r2SCAN+rVV10 run on selenium monosulfide [#1], at a temperature of 300 K finished: lattice heat conductivity = 1.1 W/mK, isotopically pure κph = 1.1 W/mK, phonon thermal conductivity for a grain size of 100 nm = 0.94 W/mK, thermal diffusivity of the lattice = 0.77 mm²/s, CV per unit volume = 1.48 MJ/(m³ K), heat-capacity-weighted relative anharmonic linewidth (% of phonon frequency) = 4.7
r2SCAN run on Ag2MgO4 [#88] finished: effective hole mass parallel to the ab plane = 4.2 m_0, effective mass of holes in the c direction = 16 m_0
r2SCAN run on Zn3MnSe4 [#215], at a temperature of 600 K finished: lattice heat conductivity = 5.5 W/mK, isotopically pure κph = 5.5 W/mK, phonon thermal conductivity for a grain size of 100 nm = 3.3 W/mK, thermal diffusivity of the lattice = 3.1 mm²/s, CV per unit volume = 1.75 MJ/(m³ K), heat-capacity-weighted relative anharmonic linewidth (% of phonon frequency) = 2.9
r2SCAN run on La2RhPtSi4 [#38] finished: absolute value of the spin moment μS at the Rh site (SOC included) = 0.32 Bohr magnetons, net spin moment μS from a spin-orbit calculation = 0.61 μB per formula unit
HSE06 run on YScCSe [#164] (remark: doubtful) finished: calculated band gap Eg = 0.30 eV
HSE06+SOC run on YInF6 [#225], electron transport finished: Seebeck coefficient S at T = 600 K and doping concentration 1e+18 cm⁻³ = -528 uV/K, Seebeck coefficient S at T = 600 K and doping concentration 1e+19 cm⁻³ = -331 uV/K, Seebeck coefficient S at T = 600 K and doping concentration 1e+20 cm⁻³ = -150 uV/K, Seebeck coefficient S at T = 600 K and doping concentration 1e+21 cm⁻³ = -41 uV/K
r2SCAN+U run on layered LiFe(SO4)(OH) finished: antiferromagnetic ordering temperature = 44 K, magnetic ordering temperature in the mean-field approximation = 102 K, Curie–Weiss temperature = -79 K, bandwidth of spin-wave excitations = 15 meV, spin-wave velocity along the fastest direction = 5.2 km s⁻¹
r2SCAN run on Rh4Si5 [#11], dilute limit of Y doping (remark: it replaces Rh; with a chemical potential of -1.63 eV for the replaced atom) finished: E_sol relative to the pure solute element = 0.18 eV
r2SCAN run on Ni2SnTe [#187] (remark: metallic, and in good metals electrons carry most of the heat) finished: Pugh's ratio B/G = 2.18, longitudinal speed of sound = 4.62 km s⁻¹, transverse sound velocity = 2.47 km s⁻¹, average sound velocity = 2.75 km s⁻¹, ΘD = 316 K, glass limit of κ_lat = 0.79 W/mK
r2SCAN run on Rb2SnGe3O9 [#176] finished: E_hull = 0.0 meV per atom, E_coh = 4.73 eV per atom, density ρ = 4.66 g/cm3, formation energy with SOC = -1.931 eV per atom
HSE06 run on Li4LuMgP3 [R3m] finished: minimum direct CB1–CB2 splitting near the CBM (HSE06, up to 5 eV) = 1.13 eV, limited electron density-of-states effective mass (HSE06) = 1.69 m_0
EAM (force field) run on B20 PtAl, -1.6% (111) biaxial strain finished: softest optical mode frequency at q = 0 (negative if unstable) = 46.01 1/cm
r2SCAN run on BaCmF5 [#15] finished: net magnetisation = 0.00 μB per formula unit
r2SCAN+rVV10 with HSE06 band edges run on Ag2GeTe2S [#36], silver-site strontium, in the growth regime where the defect forms most readily finished: defect formation energy at the valence band maximum (q = +1) = 1.19 eV, defect formation energy at the valence band maximum (q = 0) = 1.64 eV, defect formation energy at the valence band maximum (q = -1) = 2.10 eV
r2SCAN+rVV10 run on SrLaPSe [#160] finished: E_hull = 65 meV per atom, E_coh = 5.14 eV per atom, density ρ = 4.78 g/cm3
HSE06 run on Nb4B2SnGe [#187] finished: calculated band gap Eg = 0.00 eV
r2SCAN+rVV10 run on Al2O3-ZrO2 glass (33.3 mol% ZrO2, balance Al2O3) (remark: a learned potential made the glass) finished: density ρ = 3.781 g/cm3, elastic modulus (E) = 148.882 GPa, mean cationic coordination number ⟨CN⟩ = 5.022, bond length (mean) = 1.892 Å, formation energy = -3.315 eV per atom
r2SCAN run on Zr6CoGa2 [#189] (remark: without LO-TO splitting) finished: highest Γ-point phonon frequency = 216 1/cm
r2SCAN+SOC run on Au3InSnBi [R3] (remark: doubtful: it includes the strain energy of another functional's geometry) finished: ΔEf = -0.02 eV per atom
r2SCAN+rVV10 run on C14H24FeKN8 [#87] finished: absolute difference between majority- and minority-spin VBM energies = 0.58 eV, absolute difference between majority- and minority-spin CBM energies = 2.98 eV
r2SCAN+rVV10 run on TiSnO3 [#11], at a temperature of 300 K finished: lattice heat conductivity = 3.7 W/mK, isotopically pure κph = 3.7 W/mK, phonon thermal conductivity for a grain size of 100 nm = 2.9 W/mK, thermal diffusivity of the lattice = 1.6 mm²/s, CV per unit volume = 2.31 MJ/(m³ K), heat-capacity-weighted relative anharmonic linewidth (% of phonon frequency) = 4.4
HSE06+SOC run on marcasite-type cobalt diarsenide, holes finished: peak thermoelectric power factor per relaxation time at 300 K = 0.012 ×10¹⁰ W/(m K² s), peak thermoelectric power factor per relaxation time at 600 K = 0.0016 ×10¹⁰ W/(m K² s)
PET-OMat-S (machine-learned potential) run on WPt3In2 [#123] finished: GH = 37.74 GPa, aggregate Young's modulus Y (VRH) = 105.2 GPa, c11 = 226.2 GPa, c12 = 143.4 GPa, c13 = 130.9 GPa, c33 = 232.2 GPa
r2SCAN run on Na3Ca2AmO6 [C2/m] finished: CBM effective mass = 5.70 m_0